With WC, we obtain for TiPtIn (No. 189) a net moment of 0.35 μB per formula unit.
With r2SCAN+rVV10, we obtain for AgAuS (C2/m) a net magnetic moment per formula unit of 0.00 μB.
With DFT (PBE), we obtain for Mn4SSeTe2 (No. 160) (remark: another spin order may be lower) a total spin moment of 19.69 μB per formula unit.
With DFT (r2SCAN), we obtain for HgPt2Se3 (P-3m1) a net moment per formula unit of 0.00 μB.
Calculations on ErNbC2 (No. 166) with DFT (PBEsol) (remark: another spin order may be lower) yield a magnetic moment of 2.78 μB/formula unit.
With r2SCAN+rVV10, we obtain for Zn2AlPN4 (Pc) a total spin moment of 0.00 μB per formula unit.
Calculations on Na2CoO3 (No. 12) with DFT (r2SCAN) yield a total spin moment per formula unit of 0.00 μB.
With DFT (PBE), we obtain for Ta3Co (No. 225) a net moment per formula unit of 0.4 μB.